Calculated properties

r²SCAN with HSE06 band edges predicts that Vac_{Se} in Zn7MgSe8 (F-43m) (16e Wyckoff site, (x, y, z) = (0.63, 0.63, 0.63)) (remark: further charges may be stable) has a (0/2+) thermodynamic transition level above the valence band edge of 1.54 eV and a (0/2+) thermodynamic transition level below the conduction band edge of 0.95 eV.
DFT-PBEsol gives Ga2In3AsSb4 (R3m) ([0001] axis strained uniaxially by -1.5%) a lowest optical-branch frequency at the BZ center (negative for an imaginary mode) of 25.51 cm-1.
DFT-r2SCAN gives LaRh3C (Pm-3m) an absorption cross section per unit volume of a small sphere in water from 400 to 700 nm of 11 μm²/μm³ and an absorption cross section per unit volume of a small sphere in water from 700 to 1350 nm of 3.8 μm²/μm³.
r²SCAN+rVV10 predicts that the (111) surface of rubidium hexabromoantimonate(IV) (Fm-3m) (top layer RbBr3, then Sb) has a tensile surface stress τ averaged over in-plane directions of 0.1 N/m.
DFT-r2SCAN gives Cu3GeF8 (C222) a magnetic moment per atom of 0.08 μB per atom.
DFT-r2SCAN gives PtRhSb2 (P-3m1) a highest phonon energy ħω_max of 28 meV.
DFT-r2SCAN predicts that CrBON (Pmc2_1) (temperature: 600 K) has a phonon thermal conductivity in the a direction inside one 100 nm grain of 16 W/mK, a lattice thermal conductivity along the b axis within a single 100 nm grain of 5.7 W/mK and a lattice thermal conductivity along the c axis within a single 100 nm grain of 6.6 W/mK.
DFT-r2SCAN predicts that ZnAgSr2 (Amm2) has a calculated Eg of 0.00 eV.
r²SCAN with hybrid band edges gives amorphous Hf0.9Zn0.1O1.16N0.5 on a 4H-SiC substrate (remark: a learned potential made the glass) a hole tunneling barrier of 0.984 eV.
DFT-r2SCAN predicts that Ag3Ca2AsO6 (C2/m) has a conduction-band effective mass at 4° from the normal to the (001) plane of 0.28 m_e, a conduction-band effective mass along b of 0.69 m_e and an effective mass of electrons at an angle of 4° to the crystallographic a axis of 0.82 m_e.
PBE0 predicts that the (Ta_{Hf} + Sc_{Hf}) complex in hafnium zirconate (Pc) (compositionally ordered alloy) has a (0/+) thermodynamic transition level above the valence band edge of 0.96 eV and an acceptor ionization energy (-/0) of 5.21 eV.
DFT-r2SCAN predicts that BaCu5Au7 (Imm2) has a real part of the dielectric function at 633 nm of -9.1 and an imaginary part of the dielectric function at 633 nm of 13.
DFT-r2SCAN predicts that TaSBr (F-43m) has a DOS effective mass md* of the conduction band of 2.8 m_e, an effective density of states in the conduction band at room temperature of 1.2e+20 cm^-3, an energy of the next same-spin conduction band above the lowest conduction band of 0.28 eV, a ΔE from CBM to opposite-spin CBM of 0.25 eV, a hole eff. mass of 7.3 m_e and a hole density-of-states effective mass of 6.2 m_e.
r²SCAN shifted to the HSE06 gap gives cesium trifluorostannate (Pnma) a RI at 589 nm (along a) of 1.65, a refractive index n along [010] at λ = 589 nm of 1.73 and a refractive index nc at 589 nm of 1.72.
mBEEF gives InMgAg2Sr12 (Cmmm) (remark: doubtful: it includes the strain energy of another functional's geometry) an E_form of -0.13 eV/atom.
DFT-r2SCAN predicts that FeV2Se4 (Cm) has a convex hull distance ΔE_hull of 25 meV/atom, a cohesive energy of 4.26 eV/atom and a density of 5.85 g/cc.
r²SCAN+rVV10 predicts that PdTaTe2 (P2_1/c) has a volume per atom of 24.4 Å³ per atom.
r²SCAN+rVV10 gives ScCuSrTe2Se (Cmcm) an average partial charge on strontium by Bader partitioning of 1.49 e, an average partial charge on copper by Bader partitioning of 0.25 e, an average partial charge on scandium by Bader partitioning of 1.73 e, an average partial charge on tellurium by Bader partitioning of -1.13 e and an average partial charge on selenium by Bader partitioning of -1.19 e.
DFT-r2SCAN predicts that SnCr3N (P-4m2) has a g(EF) of 0.55 per eV per atom.
DFT-r2SCAN gives ZnCuF6 (R-3) a real part of the dielectric function at 633 nm of 1.9 and an imaginary part of the dielectric function at 633 nm of 9.3.
DFT-r2SCAN gives In3Ti2Mg (P4/mmm) a magnetic moment per atom of 0.00 μB per atom.
DFT-r2SCAN gives ZnPt2ScLa (I-4m2) a 11 component of the elastic stiffness tensor in Voigt notation of 130 GPa, a 12 component of the elastic stiffness tensor in Voigt notation of 95.4 GPa, a 13 component of the elastic stiffness tensor in Voigt notation of 90.9 GPa, a 33 component of the elastic stiffness tensor in Voigt notation of 168 GPa, a 44 component of the elastic stiffness tensor in Voigt notation of 8.9 GPa and a 66 component of the elastic stiffness tensor in Voigt notation of 35.1 GPa.
r²SCAN+rVV10 shifted to the HSE06 gap gives TbBr2Cl (C2/m) a refractive index at 589 nm at 40° to the c axis of 1.83, a refractive index n along [010] at λ = 589 nm of 1.86 and a 589 nm refractive index along an indicatrix axis inclined at 20° to a of 1.89.
r²SCAN+rVV10 gives Pm-3m PrCd(110)/Fm-3m NaF(100) (remark: this method failed a lab check: work of separation) a work of separation of 0.485 J m-2.
r²SCAN+rVV10 shifted to the HSE06 gap gives C14H13BrO3 (P-1) a refractive index at 589 nm at 41° to the c axis of 1.62, a 589 nm refractive index along an indicatrix axis inclined at 19° to a of 1.80 and a refractive index at 589 nm for light polarized at 31° to b of 1.86.
DFT-HSE06 predicts that Zr on La's site in La6MoO12 (R-3) (remark: further charges may be stable) has a (0/+) thermodynamic transition level above the valence band edge of 2.78 eV and a donor ionization energy (0/+) of 0.94 eV.
DFT-r2SCAN gives Os2SrRbO8 (C2/m) a calculated Eg of 0.00 eV.
RS-DDH predicts that AuC2N3 (Cmcm) has a calculated Eg of 3.46 eV.
r²SCAN+U+rVV10 gives C4H8K2N4NiO10 (P2_1/c) a DOS effective mass md* of the conduction band of 23 m_e, an effective density of states in the conduction band at room temperature of 2.8e+21 cm^-3, a splitting between the lowest and second-lowest conduction bands of 0.00 eV, a hole eff. mass of 8.8 m_e, a hole density-of-states effective mass of 6.5 m_e and a NV (300 K) of 4.2e+20 cm^-3.
DFT-PBEsol predicts that Sn2IrEu(001) (Cmcm) (thickness t = 15.0 Å) has a WF of 3.98 eV.
DFT-r2SCAN predicts that Rb2LiPdF6 (I4/mmm) has a ΘCW of -5.6 K.
r²SCAN+rVV10 gives Sn16In31CoSe16 (P2) a density of 5.48 g/cc, a ΔE vs. competing phases of 78 meV/atom, a cohesive energy of 3.16 eV/atom and a density of states at the Fermi energy of 0.00 per eV per atom.